First-principles data

[DFT-r2SCAN] TlBa2Ga3Te2Se6 [P2/m]: mean atomic volume = 32.1 Å3/atom
[DFT-r2SCAN] Sc3ZnGa2 [P-3m1], (12-34) surface: γ_surf = 1.43 J/m2